DFT results

Q: What does DFT (r2SCAN) give for Ti₂Ta₅ (I4/mmm, No. 139)?
A: The energy above hull is 51 meV/atom, the cohesive energy is 6.98 eV/atom, the states at Fermi level is 1.30 per eV per atom, the unenhanced Sommerfeld coefficient is 21.49 mJ/(mol K²), the density is 13.24 g/cm³ and the formation energy with spin-orbit coupling is 0.040 eV/atom.

Q: What does DFT (r2SCAN) give for Ca₂La₂PdPt₂ (C2/m, No. 12)?
A: The energy above hull is 82 meV/atom, the cohesive energy is 4.81 eV/atom, the states at Fermi level is 0.50 per eV per atom, the unenhanced Sommerfeld coefficient is 8.33 mJ/(mol K²), the density is 7.09 g/cm³ and the formation energy with spin-orbit coupling is -0.856 eV/atom.